At the r2SCAN level, the (10-14) surface of LaNiO3 in R-3c (remark: on (10−14), next to Ni and O) shows a r²SCAN barrier height ΔE‡ for dissociating adsorbed H2 of 0.38 eV, a r²SCAN barrier height Eb for dissociative chemisorption of gaseous H2 of 0.278 eV, an EFS(H2 dissociation, adjacent fragments, r²SCAN) of -1.50 eV and a DFT-r2SCAN transition-state energy for bond cleavage in H2 of 0.28 eV.
According to r2SCAN+U+rVV10, AlCrCl6 in C2, No. 5 has a mean Al Bader volume of 4.1 Å^3, a mean Cr Bader volume of 9.0 Å^3 and a mean Cl Bader volume of 27.4 Å^3.
According to r2SCAN, amorphous Y62Mg38 oxide (remark: a learned potential made the glass) has a zero-frequency dielectric constant of 15.939.
According to r2SCAN, Au3Zn2 in Fdd2, No. 43 has an electronic DOS at the Fermi energy of 0.22 per eV per atom.